Sr9Ni7O21 in P1; r²SCAN+U; spontaneous polarisation 5.3 μC/cm²
Ba4CoTa10O30 in Imm2; r²SCAN+U; spontaneous polarisation 21.2 μC/cm²; switching barrier upper bound 6.5 meV/atom
YBiO3 in R3c; r2SCAN; spontaneous polarisation 113 μC/cm²; switching barrier upper bound 145 meV/atom; polar well depth upper bound 145 meV/atom; ideal switching field upper bound 18.7 MV/cm; non-polar reference's energy above the crystal 145 meV/atom
AgCd2GaS4 in Pmn21; r2SCAN; spontaneous polarisation 56.3 μC/cm²; switching barrier upper bound 145 meV/atom; polar well depth upper bound 145 meV/atom; ideal switching field upper bound 33.2 MV/cm; non-polar reference's energy above the crystal 145 meV/atom
LaMg2TaN4 in Pmn21; r2SCAN; spontaneous polarisation 93.8 μC/cm²; switching barrier upper bound 80.2 meV/atom; polar well depth upper bound 80.2 meV/atom; ideal switching field upper bound 27.0 MV/cm; non-polar reference's energy above the crystal 80.2 meV/atom
wurtzite cuprous iodide; r²SCAN+rVV10; spontaneous polarisation 26.7 μC/cm²; switching barrier upper bound 101 meV/atom; polar well depth upper bound 101 meV/atom; ideal switching field upper bound 33.9 MV/cm; non-polar reference's energy above the crystal 101 meV/atom
Ba14Sn3As12 in R3; r²SCAN+rVV10; spontaneous polarisation 16.3 μC/cm²; switching barrier upper bound 70.7 meV/atom; polar well depth upper bound 70.7 meV/atom; ideal switching field upper bound 33.0 MV/cm; non-polar reference's energy above the crystal 70.7 meV/atom